First-principles data

* monoclinic LiC₂O₂ (space group #12): MACE-MPA-0 (machine-learned potential) formation enthalpy -1.2 eV/atom